Crystal & Symmetry & Functional & Elastic constant C11 [GPa] & Elastic constant C12 [GPa] & Elastic constant C13 [GPa] & Elastic constant C33 [GPa] & Elastic constant C44 [GPa] \\
\hline
AgGaSe2 & P4_2/m, no. 84 & PET-OMAD-S (machine-learned potential) & 15.19 & 1.20 & 3.94 & 40.38 & -1.60 \\